Calculated properties

Experiment gives GaSe (phase not stated) a refractive index of 2.6 (mid-infrared). When GaSe (Pnnm) is calculated with MN12-SX, the photon energy at which the absorption coefficient reaches 10 μm⁻¹ is 2.587 eV, the 589 nm reflectivity is 33.99 %, the RI at 589 nm is 3.796, the extinction coefficient at 589 nm is 0.000, the RI at 193 nm is 1.748 and the extinction coefficient at 193 nm is 2.535.
When a dilute solid solution of silicon in titanium cobalt arsenide (TiCoAs) (No. 62) is calculated with r²SCAN (remark: it replaces As), the enthalpy of solution at saturation is 0.15 eV and the ΔV is -1.4 Å³ per solute atom.